Calculated properties

We ran DFT (r2SCAN) on HfAl₂BaO₆ in No. 123 and found that its unit cell volume (Z = 1) is 103.8 Å³.